Calculated properties

| formula | theory | remark | result |
|---|---|---|---|
| Ti$_3$AlN(110)/CuBr(110) | r²SCAN+rVV10 | this method failed a lab check: work of separation | ideal work of separation 2.67 J m⁻² |
| Bi$_2$MoO$_6$(100)/Ag$_2$ZnSnS$_4$(001) | r²SCAN+rVV10 | - | ideal work of separation 0.45 J m⁻²; shortest nearest-neighbor distance across the interface 2.19 angstrom; interfacial dipole -0.19 eV |